r2SCAN+D4 gives NaCl-type lutetium monotelluride a volume of the unit cell (Z = 4) of 215.2 Å³.
r²SCAN predicts that Hf₁₆Ni₃₁HgAl₁₆ [I-4m2] has a volume of the unit cell (Z = 2) of 1787 Å³.
GGA-PBEsol predicts that scandium monosulfide [P6₃/mmc] has a volume of the unit cell of 68.92 Å³, a number of formula units Z of 2 and a volume per atom of 17.23 Å³.
PET-OMat-S (machine-learned potential) gives TiWC [P3m1] a volume of the unit cell (Z = 1) of 38.03 Å³ and a volume per atom of 12.68 Å³.
r²SCAN gives ZrCo₂ [R-3m] a volume of the unit cell (hexagonal axes, 54 atoms) of 755.5 Å³ and a volume per atom of 13.99 Å³.
HSE06+D3 gives ThIBr₃ [C2/m] a volume of the unit cell of 660.4 Å³ and a number of formula units Z of 4.
r²SCAN gives Li2Tl2STe2Se [C2] a volume of the unit cell (16 atoms) of 473.4 Å³.
GGA-PBEsol predicts that PtSi [Fm-3m] has a volume of the unit cell (8 atoms) of 124.9 Å³ and a volume per atom of 15.62 Å³.
r²SCAN predicts that MgZnZr₂Bi₂ [Imma] has a volume of the unit cell (24 atoms) of 568.9 Å³ and a volume per atom of 23.70 Å³.
HSE06 predicts that MgHg₂Be₂S₅ [I-4m2] has a volume of the unit cell (Z = 2) of 402.3 Å³.
r²SCAN predicts that KCd₂Zn₂As₃ [R-3m] has a volume of the unit cell (hexagonal axes, Z = 3) of 586.2 Å³.
PBEsol+D3 predicts that SiSeS [I2₁2₁2₁] has a volume of the unit cell of 272.8 Å³ and a number of formula units Z of 4.
GGA-PBE gives Mg₅HgTl₃Al [P4mm] a volume of the unit cell (10 atoms) of 233.7 Å³.
r²SCAN gives Ba₂PdSn [P2₁/m] a volume of the unit cell of 578.4 Å³ and a number of formula units Z of 4.
r²SCAN gives HgZn₃SeTe₃ [Amm2] a volume of the unit cell of 459.7 Å³, a number of formula units Z of 2 and a volume per atom of 28.73 Å³.
rVV10 predicts that MgCuZn2O4 [Pmm2] has a volume of the unit cell of 105.1 Å³, a number of atoms in the cell of 8 and a volume per atom of 13.14 Å³.
GFN1-xTB (tight binding) gives In₂Ga₃AlAsP₅ [P1] a volume of the unit cell of 279.1 Å³ and a number of atoms in the cell of 12.
r²SCAN gives FeCo3Pt4Ni6 [Pm] a volume of the unit cell (14 atoms) of 174.1 Å³.
PBEsol+SOC gives Mg₄As₂Te [P-6m2] a volume of the unit cell of 205.9 Å³ and a number of formula units Z of 1.
r²SCAN predicts that Ba3YN3 [C2/m] has a volume of the unit cell of 656.9 Å³, a number of atoms in the cell of 28 and a volume per atom of 23.46 Å³.
r2SCAN+rVV10 gives Si₄O₇F₂ [P1] a volume of the unit cell of 186.4 Å³, a number of atoms in the cell of 13 and a volume per atom of 14.34 Å³.
GGA-PBEsol gives LuSi [Cmcm] a volume of the unit cell of 155.5 Å³ and a number of formula units Z of 4.
r²SCAN gives GaCr₃S₅ [P1] a volume of the unit cell (18 atoms) of 342.5 Å³.
r2SCAN+rVV10 predicts that Cs₄RbTh₁₀Ga₂₄ [Pmm2] has a volume of the unit cell of 2278 Å³, a number of atoms in the cell of 78 and a volume per atom of 29.21 Å³.
GGA-PBEsol predicts that CaZn2P2 [P-3m1] has a volume of the unit cell of 92.68 Å³ and a number of formula units Z of 1.
AM05 gives fluorite-type PtSn₂ a volume of the unit cell of 267.7 Å³ and a number of formula units Z of 4.
GGA-PBEsol predicts that Ga₃AlN₄ [P3m1] has a volume of the unit cell (8 atoms) of 89.22 Å³.
GGA-PBEsol predicts that zinc-blende cadmium sulfide has a volume of the unit cell (Z = 4) of 198.5 Å³.
MS2 gives titanium monosilicide [Pm-3m] a volume of the unit cell (2 atoms) of 29.70 Å³.
r²SCAN predicts that Al₁₀Si₂O₁₉ [Pm] has a volume of the unit cell of 346.6 Å³ and a number of atoms in the cell of 31.
GGA-PBEsol predicts that ScNbSi2 [Amm2] has a volume of the unit cell of 130.2 Å³, a number of formula units Z of 2 and a volume per atom of 16.27 Å³.
r2SCAN+U predicts that La₂NiCrO₆ [P-1] has a volume of the unit cell (10 atoms) of 117.4 Å³.